Simulation summary

MnV2O3 [C2/m], element: V by r2SCAN+U+V => mean U by linear response in r2SCAN 5.70 eV, mean V to the ligands by linear response in r2SCAN 0.76 eV